First-principles data

Ti4Rb2H3F21 (space group P-1) by r²SCAN → shortest H–F distance 0.94 Å, shortest Ti–F distance 1.77 Å, shortest Rb–F distance 2.86 Å
V2GaC(0001) (P6_3/mmc) on top of Si3N4(0001) (P6_3/m), fit 2 by r2SCAN+rVV10 (remark: this method failed a lab check: work of separation) → work of separation 4.31 J/m^2
strontium indium arsenide Sr5In2As6 (space group Pbam) by r2SCAN+rVV10 → energy above hull (E_hull) 0.0 meV per atom, cohesive energy of the solid 3.72 eV/atom, ρ_calc 5.05 g/cc
intermetallic ZrAuSn2 (space group P4/mmm) by r²SCAN → shortest Au–Sn distance 3.06 Å, shortest Zr–Sn distance 3.06 Å